Simulation summary

rVV10 predicts that niobium dioxyfluoride (NbO2F) (Cc, No. 9) has a cell volume V (16 atoms) of 233.3 Å³ and a volume per atom of 14.58 Å³.
PBEsol gives Ti4TaIr3 (I4/mmm, No. 139) a unit-cell volume (16 atoms) of 238.7 Å³.
PET-OMat-S (machine-learned potential) gives Co2AgAl (P-6m2, No. 187) a volume of the unit cell of 53.48 Å³ and a number of atoms in the cell of 4.
PET-OMAD-S (machine-learned potential) gives Mg3Al (I4/mmm, No. 139) a cell volume V (8 atoms) of 164.0 Å³.
PBEsol predicts that MgCo6Si6 (P6/mmm, No. 191) has a unit cell volume of 150.4 Å³ and a number of formula units Z of 1.
r2SCAN predicts that Ag8InSn3 (Imm2) has a unit cell volume (24 atoms) of 468.7 Å³.
r2SCAN gives Sn2Cd3SeTe4 (Cm) a unit cell volume of 724.6 Å³ and a number of atoms in the cell of 20.
PBEsol predicts that Li2InGaSe2Te2 (Fmm2, No. 42) has a unit cell volume of 870.1 Å³ and a number of formula units Z of 4.
LDA gives δ-TaN (Fm-3m) a unit-cell volume of 82.24 Å³ and a number of formula units Z of 4.
r2SCAN predicts that Ba2SmCu3O6 (P4/mmm, No. 123) has a cell volume V of 178.6 Å³, a number of formula units Z of 1 and a volume per atom of 14.88 Å³.
LAK gives GeSiO4 (Cmmm) a unit cell volume (12 atoms) of 104.3 Å³.
r2SCAN predicts that phosphorus oxynitride (PON) (I-43m, No. 217) has a unit cell volume of 2631 Å³, a number of formula units Z of 48 and a volume per atom of 18.27 Å³.
LDA predicts that Li3BiSe4 (I-42m, No. 121) has a volume of the unit cell (16 atoms) of 388.6 Å³ and a volume per atom of 24.28 Å³.
PBEsol gives MoRuCu (I4mm, No. 107) a volume of the unit cell of 80.86 Å³ and a number of formula units Z of 2.
GAM predicts that InSc3N4 (Imm2) has a unit cell volume of 226.9 Å³ and a number of formula units Z of 2.
PBEsol gives Cd4HgSeTe4 (Cm) a unit cell volume of 658.5 Å³, a number of formula units Z of 2 and a volume per atom of 32.93 Å³.
r2SCAN predicts that In5BP3Sb3 (P3m1, No. 156) has a unit cell volume (12 atoms) of 336.1 Å³.
r2SCAN+rVV10 predicts that Cu2SnPS4F (P4/nmm) has a conventional cell volume of 347.2 Å³ and a number of formula units Z of 2.
r2SCAN predicts that ordered Sc0.25In0.5Ga0.25N (R3m, No. 160) has a conventional cell volume (hexagonal axes) of 277.3 Å³ and a number of atoms in the cell of 24.
r2SCAN predicts that SrPtUO6 (P-31c, No. 163) has a cell volume V of 273.4 Å³, a number of atoms in the cell of 18 and a volume per atom of 15.19 Å³.
SevenNet-0 (machine-learned potential) gives MoCuCo2 (P4/mmm) (remark: doubtful: it relaxed to a cell whose proportions differ from the given one's by over 8%) a unit cell volume of 48.66 Å³ and a number of formula units Z of 1.
HSE06 predicts that ScGaO3 (Pmn21) has a cell volume (20 atoms) of 230.9 Å³.
PET-MAD-S 1.6+D3(BJ) (machine-learned potential) gives trigonal antimony triiodide a unit cell volume (hexagonal axes, Z = 6) of 978.3 Å³.
MACE-MPA-0 (machine-learned potential) gives SnHfS4 (Cmmm) a volume of the conventional unit cell (12 atoms) of 275.8 Å³.